Computed values

SevenNet-l3i5 (machine-learned potential) predicts that TiMoCo4 (space group P-6m2) has a conventional cell volume (Z = 2) of 146.6 Å³.
GGA-PBEsol predicts that monoclinic Ag2GeS3 (space group Cc, #9) has a conventional cell volume of 516.2 Å³ and a number of formula units Z of 4.
r²SCAN+SOC gives monoclinic La2AgIn3 (space group Cm, #8) a conventional cell volume of 328.6 Å³ and a number of formula units Z of 2.
r²SCAN predicts that stolzite (lead tungstate) has a conventional cell volume (24 atoms) of 361.4 Å³.
r²SCAN predicts that Ta2W5 (space group C2/m) has a conventional cell volume (14 atoms) of 230.3 Å³.
r²SCAN predicts that monoclinic KSi2BS6 (space group C2, #5) has a conventional cell volume of 471.4 Å³ and a number of formula units Z of 2.
MACE-MPA-0 (machine-learned potential) gives Heusler MnCo2Si (space group Fm-3m) a conventional cell volume of 176.2 Å³ and a number of atoms in the cell of 16.
r²SCAN gives monoclinic Mg2BN2Br (space group C2/c, #15) a conventional cell volume (Z = 4) of 370.5 Å³.
SevenNet-0+D3(BJ) (machine-learned potential) predicts that orthorhombic Ba3HfTi2O9 (space group Pmm2, #25) has a conventional cell volume of 205.0 Å³ and a number of formula units Z of 1.
HSE gives tetragonal Zn4Si (space group I4/m, #87) a conventional cell volume (10 atoms) of 152.2 Å³.
r²SCAN predicts that trigonal AgMgAlF6 (space group P-31c, #163) has a conventional cell volume of 232.6 Å³ and a number of atoms in the cell of 18.
r²SCAN predicts that cubic IrAl3 (space group Pm-3n, #223) has a conventional cell volume of 115.1 Å³, a number of formula units Z of 2 and a volume per atom of 14.39 Å³.
GFN1-xTB (tight binding) gives hexagonal TaMo3S8 (space group P-6m2, #187) (remark: doubtful: it relaxed to a cell whose proportions differ from the given one's by over 8%) a conventional cell volume of 211.8 Å³ and a number of formula units Z of 1.
GGA-PBEsol gives NiCu (space group P-6m2) a conventional cell volume (Z = 1) of 21.51 Å³ and a volume per atom of 10.76 Å³.
HSE predicts that tetragonal ordered Sr0.75Ca0.25ClF (space group P4mm, #99) has a conventional cell volume (12 atoms) of 232.2 Å³.
r²SCAN+rVV10 gives chalcopyrite ZnSiSb2 a conventional cell volume (16 atoms) of 434.4 Å³.
r²SCAN+rVV10 gives trigonal TiAuP (space group P3, #143) a conventional cell volume (72 atoms) of 1176 Å³ and a volume per atom of 16.33 Å³.
non-SCC DFTB (tight binding) gives wurtzite silicon carbide a conventional cell volume (4 atoms) of 42.23 Å³.
r²SCAN predicts that orthorhombic Na5TlS4 (space group Pmn21, #31) has a conventional cell volume of 493.0 Å³ and a number of formula units Z of 2.
GGA-PBEsol gives orthorhombic ordered Zn0.75Cd0.25Te (space group Amm2, #38) a conventional cell volume of 496.3 Å³, a number of atoms in the cell of 16 and a volume per atom of 31.02 Å³.
GGA-PBEsol gives FeB-type MnB (space group Pnma) a conventional cell volume of 65.15 Å³ and a number of atoms in the cell of 8.
GGA-PBE predicts that rhombohedral Pb2SeTe (space group R-3m, #166) has a conventional cell volume (hexagonal axes) of 395.4 Å³, a number of formula units Z of 3 and a volume per atom of 32.95 Å³.
HSE predicts that orthorhombic K2AuBr2Cl2 (space group Cmmm, #65) has a conventional cell volume of 460.5 Å³ and a number of formula units Z of 2.
rev-vdW-DF2 gives orthorhombic mercuric oxide a conventional cell volume (8 atoms) of 133.3 Å³.